compound & symmetry & system & theory & remark & minimum stable charge [e] \\
\hline
HfZrO₄ & Pc & La-for-Hf substitution adjacent to a La-for-Zr substitution, an ordered alloy & HSE06 hybrid DFT & shallow levels aren't counted & -2 \\
GaP & - & O-for-P substitution adjacent to a P monovacancy & HSE06 hybrid DFT & O_P–v_P(-2) can rearrange into a lower defect; O_P–v_P can rearrange into a lower defect; shallow levels aren't counted & -2 \\
bixbyite In₂O₃ & Ia3̄ & Al-for-In substitution adjacent to a C-for-O substitution & HSE06 hybrid DFT & shallow levels aren't counted & 2 \\
monoclinic ZrO₂ & P2₁/c & Cl-for-O substitution adjacent to a Zr monovacancy & HSE06 hybrid DFT & Cl_O–v_Zr can rearrange into a lower defect; shallow levels aren't counted & -3 \\